At the HSE06+D3 level, Tl5Lu3Y2O10 (space group C2/m) shows a calculated smallest direct gap of 2.44 eV, a mass density of 9.59 g/cc and a ΔE vs. competing phases of 41 meV per atom.

At the PBEsol level, defect chalcopyrite Ga₂CdS₄ (space group No. 82) (at 6 GPa) shows a C13 of 62.82 GPa, a C33 of 87.79 GPa, a C44 of 42.05 GPa, a Poisson's ratio (Hill) of 0.331, a vL (polycrystal) of 4.744 km s⁻¹ and a shear sound speed (polycrystalline) of 2.385 km s⁻¹.

According to r²SCAN+rVV10, RbKI2O4F4 (space group P21) has a ΔHf of -1.6 eV atom⁻¹.

According to r²SCAN+rVV10, Ba₂OSe (space group No. 129) has a mass density of 5.28 g/cc, a ΔE vs. competing phases of 29 meV per atom and a crystal binding energy relative to isolated atoms of 5.08 eV atom⁻¹.

At the r2SCAN level, SmIr (space group Pm-3m) shows a mass density of 13.43 g/cc and a total density of states (TDOS) at EF of 0.203 per eV per atom.

At the PBEsol level, Hg₂MgTe₃ (space group No. 156) (remark: without LO-TO splitting) shows a highest optical phonon frequency at Γ of 247 cm^-1.

At the r2SCAN level, Co₂Sr₂O₅ (space group No. 47) shows a mass density of 5.47 g/cc and a crystal binding energy relative to isolated atoms of 5.09 eV atom⁻¹.

According to PBE, AlCo (space group No. 166) has a unit-cell parameter a of 2.711 angstrom, a lattice constant c of 11.67 angstrom, a mass density of 5.763 g/cc, a nearest-neighbor distance averaged over all atoms of 2.496 angstrom and a minimum interatomic distance of 2.496 angstrom. When AlCo (Pm-3m) is measured, the density is 6.07 g/cm³ (pycnometric).